At the r²SCAN+U level, Na3Cr2MoO6 (space group C2/m) shows a hole effective mass mh* at 8° from [100] of 1.8 m_e, an effective mass of holes in the b direction of 3.0 m_e and a hole effective mass at 8° from the normal to the ab plane of 5.0 m_e.
According to r²SCAN+rVV10, PbBa4At4 (space group C2/m) has an At 6p orbital occupancy per atom of 5.7 and a barycentre of the filled part of the At 6p band referenced to the valence band edge Ev of -4.01 eV.
At the HSE level, Ag4ZrF10 (space group I4/m) shows a size of the largest magnetic moment inside any silver atomic sphere of 0.35 μB and a size of the largest magnetic moment inside any fluorine atomic sphere of 0.19 μB.
According to HSE, GdFrSe4 (space group P4/nbm) has a calculated band gap of 1.33 eV.
According to r²SCAN, LiAuGa (space group P-6m2) has a ΔHf of -0.44 eV atom⁻¹.
According to r²SCAN, GaMn5V4 (space group P4/mmm) has a V 3d contribution to N(EF) in states per eV per V atom of 0.35, a Mn 3d contribution to N(EF) in states per eV per Mn atom of 0.23, a Ga 4s contribution to N(EF) in states per eV per Ga atom of 0.035 and a Ga 4p contribution to N(EF) in states per eV per Ga atom of 0.21.
At the r²SCAN level, Ni3Fe (space group Pmmn) shows a DOS(EF) of 0.71 per eV per atom.
At the r²SCAN level, Pt12Mn3Mg (space group P4/mmm) shows a calculated electronic band gap Eg with SOC included of 0.00 eV.
According to r²SCAN+U, BiMnGeO5 (space group C2/c) has a first-neighbor distance r(Ge–O) of 1.75 angstrom, a first-neighbor distance r(Mn–O) of 1.90 angstrom and a first-neighbor distance r(Bi–O) of 2.16 angstrom.
According to r²SCAN, Ni5Mn3 (space group Cmmm) has a DOS(EF) of 0.62 per eV per atom.
At the r²SCAN level, a random substitutional alloy of FexPb1−xPt3 (x = 0.5) (space group Pm-3m) shows an average magnitude of the local Fe spin moment (atomic spheres) of 3.68 μB and an average magnitude of the local Pt spin moment (atomic spheres) of 0.08 μB.
At the r²SCAN level, Ba3Sc2ZrO9 (space group P-3m1) shows a Ba 5d contribution to N(EF) in states per eV per Ba atom of 0.046, a Sc 3d contribution to N(EF) in states per eV per Sc atom of 0.031, a Zr 4d contribution to N(EF) in states per eV per Zr atom of 0.026 and an O 2p contribution to N(EF) in states per eV per O atom of 0.75.